Simulation summary

Au1 Ni1 (R-3m, No. 166)
functional: GGA-PBE
volume of the conventional unit cell (hexagonal axes, Z = 3): 88.06 Å³

Cr2 N6 Ti3 V1 (C2/m, No. 12)
functional: GGA-PBEsol
remark: doubtful
cell volume V: 211.7 Å³
number of formula units Z: 2
volume per atom: 8.822 Å³

Ag1 Pd1 Sn1 (R-3m, No. 166)
functional: PET-OMAD-S (machine-learned potential)
unit cell volume (hexagonal axes): 355.7 Å³
number of atoms in the cell: 18
volume per atom: 19.76 Å³

Bi1 Br6 Cu1 Rb1 (P1, No. 1)
functional: r²SCAN+rVV10
cell volume (Z = 1): 313.3 Å³

Ga5P4As (Cm)
functional: SevenNet-l3i5 (machine-learned potential)
cell volume (20 atoms): 426.5 Å³

As2 Ba1 Na4 (R-3m, No. 166)
functional: PET-OMAD-S+D3(BJ) (machine-learned potential)
volume of the conventional unit cell (hexagonal axes): 521.7 Å³
number of atoms in the cell: 21

ScNbSi (I4/mmm)
functional: GGA-PBEsol
cell volume V (Z = 4): 215.2 Å³
volume per atom: 17.94 Å³

nickel oxide (P4_2/mmc, No. 131)
functional: GGA-PBEsol
unit cell volume (Z = 2): 38.31 Å³

Ag5 Pt4 (I4/mmm, No. 139)
functional: r²SCAN
conventional cell volume: 292.0 Å³
number of atoms in the cell: 18

Al1 K1 Te2 (I4/mcm, No. 140)
functional: r²SCAN+rVV10
cell volume V (16 atoms): 507.4 Å³
volume per atom: 31.71 Å³

InAl2P2Bi (Imm2)
functional: LDA
unit cell volume: 296.4 Å³
number of atoms in the cell: 12

Ba6Al4(B6O13)(B6O14)(BO3)2 (P-1)
functional: HSE06+D3
volume of the unit cell (Z = 2): 1398 Å³
volume per atom: 12.26 Å³